Crystal; Space group; System; Method; Remark; Result
Mg2InGa; P4/mmm; -; r²SCAN; -; resistivity times mean free path along worst axis 8.95 ×10⁻¹⁶ Ω m²
B6Ca2O11; P21/c, #14; O interstitial (O_i); DD-RSH-CAM; further charges may be stable; "transition level above valence band (0/-1) 4.29 eV; transition level below conduction band (0/-1) 5.67 eV; transition level above valence band (-1/-2) 5.61 eV; transition level below conduction band (-1/-2) 4.35 eV"
B2Fe3Hf; P6/mmm, #191; -; r²SCAN; -; "density 9.66 g/cm³; energy above competing phases 218 meV/atom; cohesive energy 5.77 eV/atom; states at Fermi level 0.46 per eV per atom"
HfPt2; Cmcm, #63; -; r²SCAN; -; "elastic constant (C11) 314 GPa; elastic constant (C12) 168 GPa; elastic constant (C13) 127 GPa; elastic constant (C22) 334 GPa; elastic constant (C23) 139 GPa; elastic constant (C33) 290 GPa"
HfRh2Sn; I4/mmm, #139; -; r²SCAN; -; bulk modulus 197 GPa
Ga2Te3; Imm2; -; r²SCAN and r²SCAN+rVV10; -; static dielectric constant 12
Ba2CaReO6; P-1; -; r²SCAN; "has imaginary modes; may be too low, without LO-TO splitting"; highest phonon frequency 810 cm-1
C12H18BaN8O10; C2, #5; -; r²SCAN; signs depend on the cell's orientation; "second-harmonic coefficient (d16) -0.51 pm/V; second-harmonic coefficient (d23) 0.33 pm/V; second-harmonic coefficient (d14) 0.11 pm/V; second-harmonic coefficient (d22) 0.01 pm/V"